Simulation summary

Task: estimate the CAM-B3LYP result for GaB2As3 (Imm2).
Answer: computed VBM–CBM gap 3.96 eV

Q: What does r²SCAN+U give for Ca₂CrF₈ (P-1)?
A: The Weiss temperature is 7.4 K.

Q: What does hybrid DFT (HSE06) give for a neutral copper-on-tantalum antisite (CuTa) in TaRhCu₄ (F-43m) (calculated in a cell of 24 atoms)?
A: The D(E) averaged from about 0.4 eV below to about 0.4 eV above EF is 0.376 states/eV per atom.

Q: What does r²SCAN with HSE06 band edges give for a terbium-on-lanthanum substitution (TbLa) in lanthanum copper oxyselenide (P4/nmm) (under the most favorable growth conditions for the defect)?
A: The defect formation energy at mid-gap is 0.16 eV.

Task: estimate the r²SCAN and HSE06 result for Cu4PtO5 (P2/m).
Answer: static k value 8.2

Q: What does DFT (r2SCAN) give for ordered CaZr₀.₅Ti₀.₅GeO₅ (P-1) (at T = 600 K)?
A: The cubic anharmonic force as a percentage of the harmonic force at classical thermal displacements is 22, the 4ph percentage of the scattering rate of heat-carrying modes is 21 and the tunnelling contribution as a percentage of thermal conductivity is 43.

Task: estimate the r²SCAN+D3(BJ) result for a sheet of ordered ZrS₀.₅Se₁.₅ (Pmn2₁) (4 ML).
Answer: cleavage energy 0.35 J m-2

Task: estimate the r²SCAN+rVV10 result for BaSb₂S₄ (P2₁/c) (at T = 300 K).
Answer: median mean free path (MFP) of heat-conducting phonons 23 nm, median velocity of the phonons responsible for heat conduction 1.8 km/s and median relaxation time τ of the heat carriers 11 ps

Task: estimate the r²SCAN+U result for SrMnF₅ (C2/c).
Answer: hole effective mass at 12° from the c axis 5.1 m0, effective hole mass along a direction tilted 12° from the normal to the b–c plane 11 m0 and hole effective mass along b 46 m0

Task: estimate the r²SCAN with spin–orbit coupling result for electrons in Sb2OSe2 (C2/m) (remark: The undoped crystal's own electrons and holes change the coefficient by 10 μV/K or more up to 10¹⁸ per cm³ at 900 K, and the second set's often at heavier doping and lower temperature too. Those values hang on the gap, and on giving electrons and holes the same relaxation time. r2SCAN usually makes a gap too narrow. HSE06 gives these bands a gap of 1.35 eV).
Answer: thermopower at 900 K for a doping level of 1e+18 cm⁻³ -568 μV K⁻¹, thermopower at 900 K for a doping level of 1e+19 cm⁻³ -440 μV K⁻¹, thermopower at 900 K for a doping level of 1e+20 cm⁻³ -243 μV K⁻¹ and thermopower at 900 K for a doping level of 1e+21 cm⁻³ -49 μV K⁻¹

Q: What does HSE06 with spin–orbit coupling give for holes in ZnAl2Te4 (I-4)?
A: The thermopower at 300 K for a doping level of 1e+18 cm⁻³ is 483 μV K⁻¹, the thermopower at 300 K for a doping level of 1e+19 cm⁻³ is 293 μV K⁻¹, the thermopower at 300 K for a doping level of 1e+20 cm⁻³ is 130 μV K⁻¹ and the thermopower at 300 K for a doping level of 1e+21 cm⁻³ is 40 μV K⁻¹.

Q: What does rSCAN give for BeCd2STe2 (I-4m2)?
A: The ΔHf is -0.56 eV per atom.

Task: estimate the DFT (r2SCAN) result for ordered Sr₀.₅Ca₀.₅ZnCl₄ (I-4) ([001], [110] shear strain component = +1.8%).
Answer: minimum optical phonon frequency ω_min at the Γ point (imaginary modes negative) 63.88 cm⁻¹, orientationally averaged electronic relative permittivity εr,∞ 3.071 and static refractive index n(0) averaged over directions 1.752

Task: estimate the DFT (r2SCAN) result for La2Ni3Al5 (Cmc21).
Answer: Ni–Al nearest-neighbor distance 2.42 Å and La–Ni nearest-neighbor distance 2.60 Å

Task: estimate the r²SCAN with HSE06 band edges result for a chlorine-on-oxygen substitution (ClO) in beta-lithium orthotantalate (frac. coords [0.06, 0.14, 0.62], Wyckoff symbol 8f) (remark: further charges may be stable).
Answer: emission FWHM at 300 K for hole capture in charge state 0 0.77 eV

Task: estimate the DFT (r2SCAN) result for In₅S₅Br (Pmn2₁) (at T = 300 K).
Answer: lattice thermal conductivity along the a axis 1.0 W/mK, b-direction phonon thermal conductivity kph 0.40 W/mK and κph ∥ c 0.36 W/mK

Q: What does r²SCAN, against HSE06's band edges give for the chlorine interstitial (Clᵢ) in ordered Sn₀.₇₅Ge₀.₂₅O₂ (Immm)?
A: The donor ionization energy ΔED from the conduction band edge is 0.85 eV and the depth of the deepest CTL from the closest band edge is 0.85 eV.

Q: What does r²SCAN+rVV10 give for NaSrAuHgAs₂ (Pmma)?
A: The ΔHf is -0.64 eV per atom.

Task: estimate the DFT (r2SCAN) result for the Fe₃Pt(211) surface (Fm-3m).
Answer: surface energy γ 2.29 J m-2

Q: What does DFT (r2SCAN) give for TaMn₃ (P3m1)?
A: The ΔHf is -0.04 eV per atom.

Q: What does DFT (r2SCAN) give for hexagonal InGaO3 (P63/mmc)?
A: The Δa/a0 in percent at a ΔV/V0 of 1% is 0.32 and the percent change in lattice parameter c per 1% change in volume is 0.35.

Q: What does HSE03 give for ZrPtZn (Cmcm)?
A: The minimum optical phonon frequency ω_min at the Γ point (imaginary modes negative) is 69.17 cm⁻¹.

Q: What does DFT (r2SCAN) give for HgCdOSe (Pca21)?
A: The ΔHf is -0.63 eV per atom.

Task: estimate the hybrid DFT (HSE06) result for K₂LiPa₃S₈ (Cm).
Answer: computed VBM–CBM gap 0.69 eV